Simulation summary

r2SCAN+rVV10 gives a sheet of InGaSeTe (P63mc) (3 layers) a cleavage energy E_cl of 0.27 J m⁻².

HSE06+D3 predicts that a sheet of silicon disulfide (bilayer, one layer rotated by 180°, S directly above S) has a computed electronic band gap of 2.23 eV.